DFT results

r²SCAN gives CuAl [P213] an ε_1 at 633 nm of -25 and an absorptive part ε_2 of the complex permittivity for 633 nm light of 53. r²SCAN predicts that orthorhombic NbS (niobium monosulfide) [Pnma, no. 62] has an ε_1 at 633 nm of 4.4 and an absorptive part ε_2 of the complex permittivity for 633 nm light of 22.